{"compound": "MgMnRu2 intermetallic", "space_group": "R-3m, rhombohedral", "method": "PET-OMat-S (machine-learned potential)", "cell volume V (hexagonal axes, Z = 3) [Å³]": 165.7}
{"compound": "fcc elemental ruthenium", "method": "PBE", "cell volume V [Å³]": 55.19, "number of atoms in the cell": 4, "volume per atom [Å³]": 13.80}
{"compound": "Rb2ZrO3", "space_group": "Cmc21", "method": "r2SCAN", "cell volume V (Z = 4) [Å³]": 469.4}
{"compound": "germanium(II) bromide (GeBr2)", "space_group": "P-3m1, trigonal", "method": "r²SCAN+rVV10", "cell volume V [Å³]": 87.08, "number of formula units Z": 1, "volume per atom [Å³]": 29.03}
{"compound": "TiCoBe2 intermetallic", "space_group": "I4/mmm, tetragonal", "method": "r2SCAN", "cell volume V [Å³]": 82.88, "number of formula units Z": 2}
{"compound": "MoCo5Ga4", "space_group": "P4/mmm", "method": "r2SCAN", "cell volume V (10 atoms) [Å³]": 120.3}
{"compound": "HfZrNbN3 (hafnium zirconium niobium nitride)", "space_group": "Imm2, orthorhombic", "method": "PET-MAD-S 1.6 (machine-learned potential)", "cell volume V [Å³]": 138.7, "number of formula units Z": 2}
{"compound": "RbCaAgTe2", "space_group": "I-4m2", "method": "HSEsol", "cell volume V [Å³]": 346.4, "number of formula units Z": 2, "volume per atom [Å³]": 34.64}